Calculated properties

With DFT-r2SCAN, we obtain for MoGa2Si in C2/c, no. 15 a volume of the unit cell (160 atoms) of 2854 Å³.
Calculations on BaZnSi5 in Pnma, no. 62 with DFT-r2SCAN yield a volume of the unit cell (Z = 4) of 583.2 Å³.
Calculations on In3C2F in P-1, no. 2 with DFT-r2SCAN yield a volume of the unit cell of 923.5 Å³ and a number of atoms in the cell of 48.
Calculations on CsSrBi in P4/nmm, no. 129 with DFT-PBEsol yield a volume of the unit cell (6 atoms) of 290.4 Å³.
With DFT-r2SCAN, we obtain for Nb2InN in P63/mmc, no. 194 a volume of the unit cell of 124.5 Å³ and a number of atoms in the cell of 8.
With SevenNet-0 (machine-learned potential), we obtain for HfTiGe2O8 in Pm, no. 6 a volume of the unit cell of 207.2 Å³, a number of formula units Z of 1 and a volume per atom of 17.27 Å³.
With DFT (LDA), we obtain for AlB3As4 in Imm2, no. 44 a volume of the unit cell (16 atoms) of 303.6 Å³.
With Stillinger-Weber (force field), we obtain for Hg3Zn4Te7 in R3m a volume of the unit cell (hexagonal axes) of 1282 Å³ and a number of formula units Z of 3.
With DFT-PBEsol, we obtain for VNbSe5 in P2/m, no. 10 a volume of the unit cell of 351.3 Å³ and a number of formula units Z of 2.
With PET-MAD-S 1.6 (machine-learned potential), we obtain for AgRbK2OI2 in I4mm a volume of the unit cell of 482.2 Å³ and a number of formula units Z of 2.
With DFT-r2SCAN, we obtain for LaScSi in I4/mmm, no. 139 a volume of the unit cell of 308.4 Å³ and a number of formula units Z of 4.
Calculations on ZrCoBi in F-43m, no. 216 with DFT-PBEsol yield a volume of the unit cell (12 atoms) of 231.5 Å³.
Calculations on γ-TaNO with DFT-PBEsol yield a volume of the unit cell (Z = 8) of 322.2 Å³ and a volume per atom of 13.43 Å³.
Calculations on perovskite lutetium manganite with r2SCAN+U yield a volume of the unit cell (Z = 4) of 220.2 Å³.
With MACE-MPA-0 (machine-learned potential), we obtain for Pb2ZrRuO6 in I4/m, no. 87 a volume of the unit cell (20 atoms) of 273.2 Å³.
With DFT-PBEsol, we obtain for PtPd4CoSi3 in Pm, no. 6 a volume of the unit cell (9 atoms) of 122.0 Å³ and a volume per atom of 13.55 Å³.